DFT results

| Compound | Symmetry | Case | Theory | Remark | net spin moment [μB/atom] |
|---|---|---|---|---|---|
| RuFe2Pd | P4/mmm, no. 123 | biaxially strained by -2.4% in the (001) plane | DFT (PBE) | doubtful | 0.00 |
| Cs2Na3InO4 | Ibam, no. 72 | - | r2SCAN meta-GGA | - | 0.00 |